Compound, Space group, Case, Method, Result
Sr₂PaScSb₄, P2/m, -, r2SCAN+rVV10, ΔHf -1.06 eV/atom
wolframite-type InNbO₄(110)/tetragonal InGaAs₂(100) [zincblende (110)] interface, -, -, r2SCAN+rVV10 with HSE06 band edges, valence band offset Ev(InNbO₄) − Ev(InGaAs₂) -2.94 eV; conduction band offset Ec(InNbO₄) − Ec(InGaAs₂) 1.37 eV
GeSc4Se7, P-3m1, -, MGGAC, calculated VBM–CBM gap 1.44 eV
Na2BeB2O5, C2/c, B vacancy, r2SCAN with HSE06 band edges, double donor level (2+/+) above Ev 0.30 eV; double donor level (2+/+) below Ec 6.46 eV; donor level (+/0) above Ev 2.46 eV; donor ionization energy (+/0) 4.30 eV; acceptor ionization energy (0/-) 3.18 eV; acceptor level (0/-) below Ec 3.58 eV